Calculated properties

| compound | space group | theory | remark | frequency of the lowest Γ-point optical mode (negative values denote imaginary frequencies) [1/cm] |
|---|---|---|---|---|
| CdSrICl₃ | R3m, no. 160 | PET-OMat-S (machine-learned potential) | doubtful: it relaxed to a cell whose proportions differ from the given one's by over 8% | 34.71 |